Simulation summary

r2SCAN+U predicts that monoclinic Ra3Fe4MoO12 (C2) has a conventional cell volume of 702.4 Å³ and a number of atoms in the cell of 40.
r2SCAN meta-GGA predicts that orthorhombic NaFeSe2 (Pna21) has a conventional cell volume of 423.4 Å³ and a number of atoms in the cell of 16.
DFT (PBE) gives monoclinic Mg5HgO6 (P2/m) a conventional cell volume of 127.0 Å³, a number of atoms in the cell of 12 and a volume per atom of 10.59 Å³.
DFT (PBEsol) gives CuHg2GaSe4 (Ama2) a conventional cell volume of 800.8 Å³ and a number of atoms in the cell of 32.
DFT (PBEsol) predicts that Sr3As2P (P-62m) has a conventional cell volume of 349.5 Å³, a number of atoms in the cell of 12 and a volume per atom of 29.13 Å³.
DFT-LDA predicts that orthorhombic MgHg3S2Se2 (Fmm2) has a conventional cell volume of 826.0 Å³ and a number of atoms in the cell of 32.
PBE+D3(BJ) predicts that trigonal CH (P-3m1) has a conventional cell volume of 25.31 Å³ and a number of formula units Z of 2.
MACE-MPA-0 (machine-learned potential) gives rhombohedral K3RbSeTe (R3m) a conventional cell volume (hexagonal axes) of 797.0 Å³ and a number of atoms in the cell of 18.